AlCuRh2 in P4/mmm | r2SCAN+SOC | density of states N(E) averaged over approximately E_F ± 0.2 eV 0.957 states/eV per atom | average v_F 2.884 10⁵ m/s
Ba2SrIrSe6 in Fm-3m | GGA-PBEsol | density of states N(E) averaged over approximately E_F ± 0.2 eV 1.312 states/eV per atom
PbSn2Si in P-6m2, under uniaxial strain of -2% in the [0001] direction | HSE (remark: doubtful) | density of states N(E) averaged over approximately E_F ± 0.2 eV 0.119 states/eV per atom
1T-VTe2 in P-3m1, -3% biaxial strain parallel to (0001) | r2SCAN+rVV10 | density of states N(E) averaged over approximately E_F ± 0.2 eV 0.602 states/eV per atom | average v_F 2.298 10⁵ m/s | spin polarization near E_F 73.31 % | largest atomic spin magnetic moment 1.565 μ_B
epsilon-Cu3Sn in Pmmn, -0.8% biaxial strain in the (001) plane | optB86b-vdW | density of states N(E) averaged over approximately E_F ± 0.2 eV 0.264 states/eV per atom
orthorhombic SnAg3, under uniaxial strain of -0.75% in the [010] direction | r2SCAN+SOC (remark: doubtful) | density of states N(E) averaged over approximately E_F ± 0.2 eV 0.253 states/eV per atom
CoCaGe in P4/nmm, at a pressure of 3 GPa | WC | density of states N(E) averaged over approximately E_F ± 0.2 eV 0.733 states/eV per atom
CuPt5Zn2 in I4/mmm, with the lattice vectors of Mg2Pt5Cu | HSE (remark: doubtful) | density of states N(E) averaged over approximately E_F ± 0.2 eV 0.468 states/eV per atom